DFT results

Sc2Fe in I4/mmm
functional: r²SCAN
Weiss constant θ: -0.71 K

AgMn3(H2AsO4)(AsO4)2 in C2/c
functional: r2SCAN+U
Weiss constant θ: -17 K

γ-P3N5 in Imm2, -3% uniaxial strain along [100], other dimensions held
functional: r²SCAN
elastic strain energy: 25.52 meV/atom
uniaxial normal stress (compression negative): -29.62 GPa

BaCoTaO5 in C2/c
functional: PBEsol+DMFT
maximum dynamically screened moment of a d shell in the paramagnetic state: 3.692 Bohr magnetons
maximum instantaneous local moment of a d shell: 3.729 Bohr magnetons

In1 Rh1 Sc1 in P-62m
functional: r²SCAN
remark: metallic, and in good metals electrons carry most of the heat
Pugh ratio (K/G): 3.47
longitudinal speed of sound: 4.58 km s⁻¹
v_t: 2.09 km s⁻¹
mean acoustic wave velocity: 2.35 km s⁻¹
Debye temperature T_D: 265 K
minimum phonon thermal conductivity: 0.69 W/mK

Mo3 N1 P1 in Cmcm
functional: HSE
E_form: -0.29 eV/atom

FeSi in Pm-3m
functional: r2SCAN + spin-orbit coupling
remark: The undoped crystal's own electrons and holes change the coefficient by 10 μV/K or more up to 10²¹ per cm³ at 300 K, up to 10²¹ at 600 K and up to 10²¹ at 900 K, and the second set's often at heavier doping and lower temperature too. Those values hang on the overlap, and on giving electrons and holes the same relaxation time
Seebeck coefficient S (undoped, DOS scattering, 300 K): 41 uV/K
Seebeck coefficient S (undoped, DOS scattering, 600 K): 54 uV/K
Seebeck coefficient S (undoped, DOS scattering, 900 K): 58 uV/K

Au1 Ba5 Bi2 O1 in P4/mmm
functional: r2SCAN+rVV10
shear modulus: 17.2 GPa
Young modulus: 44.3 GPa
Poisson's coefficient ν: 0.29
density: 6.47 g cm⁻³
hydrostatic bulk modulus: 34.5 GPa
universal anisotropy factor A_U: 0.71